First-principles data

crystal, symmetry, theory, result
Cs₂FBr, #127, SevenNet-0 (machine-learned potential), unit cell volume 302.6 Å³; number of formula units Z 2; volume per atom 37.82 Å³
Zr₄GaSi, #97, PET-OMAD-S (machine-learned potential), unit cell volume 231.1 Å³; number of atoms in the cell 12; volume per atom 19.26 Å³
ZnInON, #156, r2SCAN, unit cell volume 55.60 Å³; number of atoms in the cell 4; volume per atom 13.90 Å³
Lu₂HfRe₅Al, #166, r2SCAN, "unit cell volume (hexagonal axes, Z = 6) 946.1 Å³"